Simulation summary

Q: What does r²SCAN + spin-orbit coupling give for electrons in BiTaO4 in P-1?
A: The S (600 K, doping 1e+18 cm⁻³) is -715 μV K⁻¹, the S (600 K, doping 1e+19 cm⁻³) is -516 μV K⁻¹, the S (600 K, doping 1e+20 cm⁻³) is -319 μV K⁻¹ and the S (600 K, doping 1e+21 cm⁻³) is -126 μV K⁻¹.

Task: estimate the r²SCAN+rVV10 result for Al2Si2O9H4 in Cc, monoclinic.
Answer: m_e* 0.49 m₀

Q: What does r²SCAN+rVV10 give for C28H18Cl6 in P-1, triclinic?
A: The nearest-neighbour C–H distance is 1.08 Å, the closest C–C contact distance is 1.34 Å and the nearest-neighbour C–Cl distance is 1.74 Å.

Task: estimate the DFT (r2SCAN) result for NdRhGe in Pnma.
Answer: formation enthalpy -1.0 eV/atom